r2SCAN meta-GGA gives the 193Ir Mössbauer spectrum of YIr12B6 [R-3m] a mean isomer shift against Ir metal of -0.33 mm/s.

r2SCAN meta-GGA gives the 193Ir Mössbauer parameters of FeIr9Ta2 [#123] a mean isomer shift against Ir metal of 0.44 mm/s.

r2SCAN meta-GGA predicts that the 193Ir Mössbauer parameters of HfIr6Ta [#123] has a mean isomer shift against Ir metal of 0.51 mm/s.

r2SCAN meta-GGA predicts that the 193Ir Mössbauer parameters of Ir3Ni2V3 [#71] has a mean isomer shift against Ir metal of 1.33 mm/s.

r2SCAN meta-GGA gives the 193Ir Mössbauer parameters of Ca15Ir4NiO24 [#3] a mean isomer shift against Ir metal of -0.73 mm/s.